[r2SCAN meta-GGA] SnNi2La2 [C2/c]: colour CIELAB (L*) = 78, colour CIELAB (a*) = -1, colour CIELAB (b*) = 1, colour CIELAB (C*) = 1